Compound; Symmetry; Functional; Result
Ga8As7P; F-43m; DFT-r2SCAN; "band edge's slope at 300 K (conduction edge at a fixed lattice) -0.12 meV/K; band edge's zero point shift (conduction edge at a fixed lattice) -16 meV; band edge's shift at 300 K (conduction edge at a fixed lattice) -44 meV"
chalcopyrite AgAlSe2; -; DFT-r2SCAN; "band edge's slope at 300 K (valence edge at a fixed lattice) 0.12 meV/K; band edge's zero point shift (valence edge at a fixed lattice) 45 meV; band edge's shift at 300 K (valence edge at a fixed lattice) 61 meV"
CdGaSbTe; R3m, rhombohedral; DFT-r2SCAN; "band edge's slope at 300 K (valence edge at a fixed lattice) 0.12 meV/K; band edge's zero point shift (valence edge at a fixed lattice) 15 meV; band edge's shift at 300 K (valence edge at a fixed lattice) 43 meV"
monoclinic InSe; -; DFT-r2SCAN; "band edge's slope at 300 K (conduction edge at a fixed lattice) -0.37 meV/K; band edge's zero point shift (conduction edge at a fixed lattice) -36 meV; band edge's shift at 300 K (conduction edge at a fixed lattice) -126 meV"
zircon-type LuVO4; I41/amd; DFT-r2SCAN; "band edge's slope at 300 K (valence edge at a fixed lattice) 0.48 meV/K; band edge's zero point shift (valence edge at a fixed lattice) 278 meV; band edge's shift at 300 K (valence edge at a fixed lattice) 367 meV"
stannite-type Ag2ZnSnS4; -; DFT-r2SCAN; "band edge's slope at 300 K (conduction edge at a fixed lattice) -0.04 meV/K; band edge's zero point shift (conduction edge at a fixed lattice) -33 meV; band edge's shift at 300 K (conduction edge at a fixed lattice) -31 meV"